First-principles data

* LaPS in Pnma, (101) surface: r²SCAN surface energy σ 0.6 J m-2
* Sn3O4 in Pbam, (100) surface, 7.3 Å film: r²SCAN (remark: doubtful: it includes the strain energy of another functional's geometry) surface energy σ 0.3 J m-2